DFT results

## galena (lead sulfide) (Fm-3m), uniaxial strain ∥ [001]: +2.4%
PBE+SOC results
E_strain: 5.282 meV per atom
tension-positive uniaxial stress: 2.527 GPa

## Pd2Ga (Pnma)
a learned potential, quasi-harmonic to first order, on a structure that the potential relaxed and DFT didn't results
MLIP-predicted CLTE at T = 300 K, averaged over the three axes: 11.7 ppm/°C
mean αL (ML potential, 300–1000 K): 12.1 ppm/°C
MLIP-predicted mode-averaged Gruneisen parameter at T = 300 K: 2.18
αV KT (300 K, ML potential): 6.02 MPa/K
lattice thermal expansion coefficient (1/a)(da/dT) at 300 K with an ML potential: 10.1 ppm/°C
linear thermal expansion coefficient along the b axis at 300 K from a machine-learned potential: 12.6 ppm/°C